Calculated properties

Compound, Symmetry, Case, Theory, Result
Fr3Fe2Cl9, P6_3/mmc, -, r²SCAN+U+rVV10, closest Fe–Cl contact distance 2.29 Å; closest Fr–Cl contact distance 3.63 Å
GeSb2Te4, R3m, holes, HSE06+SOC, peak τ-scaled power factor σS²/τ at 600 K under the constraint abs(S) ≥ 100 μV K⁻¹ 12 ×10¹⁰ W/(m K² s); peak τ-scaled power factor σS²/τ at 900 K under the constraint abs(S) ≥ 100 μV K⁻¹ 22 ×10¹⁰ W/(m K² s)